| Compound | Symmetry | System | Theory | Remark | Result |
|---|---|---|---|---|---|
| Hf2PdPtSn2 | Pm | - | DFT-r2SCAN | - | volume per atom 21.2 Å^3/atom |
| Mo$_{2}$C | Pnma, #62 | - | DFT-r2SCAN | - | volume per atom 12.4 Å^3/atom |
| Fe$_{3}$Al$_{2}$Si$_{3}$(001) covered by β-W(111) | - | - | r2SCAN+rVV10 | - | minimum interfacial distance 2.27 Å; interface dipole potential step ΔV 0.0417 eV |
| LiAgCuCl4 | Imma | - | r2SCAN+U | - | energy above hull (E$_{hull}$) 35 meV atom⁻¹; ρ 3.59 g/cc |
| Ru$_{3}$Te$_{2}$ | R32, #155 | - | mBEEF | - | volume per atom 19.0 Å^3/atom |
| Zn$_{5}$CuHf$_{6}$ | Immm, #71 | - | rev-vdW-DF2 | doubtful: it includes the strain energy of another functional's geometry | formation energy -0.25 eV/atom |
| Sc3GaN4 | I4/mmm | at 5 GPa | PET-OMat-S+D3(BJ) (machine-learned potential) | without LO-TO splitting | highest Γ-point phonon frequency 593 cm⁻¹ |
| Sc$_{2}$CaTe$_{4}$ | P2/m, #10 | hole transport | HSE06 with spin–orbit coupling | - | maximum PF/τ at 300 K 3.2 ×10¹⁰ W/(m K² s); maximum PF/τ at 600 K 10 ×10¹⁰ W/(m K² s); maximum PF/τ at 900 K 19 ×10¹⁰ W/(m K² s) |
| Ni$_{3}$IrLu$_{2}$ | R-3m, #166 | - | DFT-HSE06 | - | softest optical mode frequency at q = 0 (negative if unstable) 84.55 cm⁻¹ |
| InTe$_{2}$Se | P2$_{1}$/m, #11 | - | r2SCAN with spin–orbit coupling | The undoped crystal's own electrons and holes change the coefficient by 10 μV/K or more up to 10²¹ per cm³ at 300 K, up to 10²¹ at 600 K and up to 10²¹ at 900 K, and the second set's often at heavier doping and lower temperature too. Those values, of which some even have their sign reversed, hang on the overlap, and on giving electrons and holes the same relaxation time. r2SCAN can close a real gap | undoped Seebeck coefficient at 300 K in the density-of-states scattering model 0 μV K⁻¹; undoped Seebeck coefficient at 600 K in the density-of-states scattering model 0 μV K⁻¹ |
| Pd3Au4Bi | Immm | - | DFT-r2SCAN | - | avg. Bader vol. (Pd) 16.5 Å³; avg. Bader vol. (Au) 18.3 Å³; avg. Bader vol. (Bi) 18.9 Å³ |
| MnCuTe$_{2}$ | P-4m2, #115 | - | r2SCAN+rVV10 | - | bulk resistivity times mean free path along the axis where the product is largest 29.9 ×10⁻¹⁶ Ω m²; spin polarization of the current 100 % |